Computed values

According to rVV10, rhombohedral Tl2O (thallium(I) oxide) (#166) has a unit cell volume (hexagonal axes) of 432.2 Å³ and a number of atoms in the cell of 18.
At the r2SCAN0+SOC level, In2Ga5Sb7 (R3m) shows a unit cell volume (hexagonal axes, Z = 3) of 1258 Å³.
At the HSEsol level, Mg4LaY (F-43m) shows a unit cell volume of 639.7 Å³ and a number of formula units Z of 4.
According to GGA-PBEsol, orthorhombic GaAsO4 (gallium arsenate) (#65) has a unit cell volume of 116.3 Å³, a number of atoms in the cell of 12 and a volume per atom of 9.690 Å³.
According to r²SCAN, rhombohedral Co3RhZr4 (#166) has a unit cell volume (hexagonal axes, 24 atoms) of 405.1 Å³.
According to GGA-PBEsol, orthorhombic GePt2Si (#51) has a unit cell volume of 120.6 Å³ and a number of formula units Z of 2.
At the r²SCAN level, monoclinic Cd3I3P (#6) shows a unit cell volume of 256.7 Å³ and a number of atoms in the cell of 7.
According to WC, tetragonal CrSi2 (chromium disilicide) (#123) (remark: not the ground state) has a unit cell volume (3 atoms) of 40.26 Å³.
According to r2SCAN+D3(BJ), monoclinic PdSe4Sn (#12) has a unit cell volume (12 atoms) of 279.1 Å³.
According to DFT-LDA, tetragonal CuIr5 (#123) has a unit cell volume (Z = 1) of 80.17 Å³.
According to r²SCAN, monoclinic SnSrTe2 (#8) has a unit cell volume of 290.9 Å³ and a number of atoms in the cell of 8.
According to r²SCAN, L12 CrNi3 (Pm-3m) has a unit cell volume of 43.90 Å³, a number of formula units Z of 1 and a volume per atom of 10.98 Å³.
At the GGA-PBEsol level, orthorhombic ordered Cd0.75Zn0.25Te (#25) shows a unit cell volume (8 atoms) of 259.9 Å³ and a volume per atom of 32.48 Å³.
According to r2SCAN0, orthorhombic AlLa (#63) has a unit cell volume (16 atoms) of 426.1 Å³.
At the SevenNet-0 (machine-learned potential) level, monoclinic GeN2OSi (#9) shows a unit cell volume (20 atoms) of 264.0 Å³ and a volume per atom of 13.20 Å³.
According to r2SCAN+U, Tl2V3O7 (Cm) has a unit cell volume (Z = 2) of 452.9 Å³.
At the PET-OMAD-S (machine-learned potential) level, rhombohedral ordered Ga0.5Al0.5P (#160) shows a unit cell volume (hexagonal axes, 12 atoms) of 243.5 Å³.
According to DFT-LDA, Au2NiSn (Fm-3m) has a unit cell volume (Z = 4) of 257.7 Å³.
At the r²SCAN level, tetragonal As2IrKMn (#119) shows a unit cell volume (10 atoms) of 214.2 Å³ and a volume per atom of 21.42 Å³.
At the DFT-LDA level, cubic Bi2O3 (bismuth(III) oxide) (#227) shows a unit cell volume of 1329 Å³ and a number of formula units Z of 16.
At the GGA-PBE level, BaTa3Te3 (P63/m) shows a unit cell volume of 394.8 Å³ and a number of atoms in the cell of 14.
According to GGA-PBEsol, SiGe (P-6m2) has a unit cell volume of 84.94 Å³, a number of atoms in the cell of 4 and a volume per atom of 21.23 Å³.
According to GGA-PBEsol, tetragonal Al2Co (#139) has a unit cell volume of 176.9 Å³ and a number of formula units Z of 4.
At the r²SCAN level, cubic MnNbRu2 (#225) shows a unit cell volume (16 atoms) of 236.1 Å³.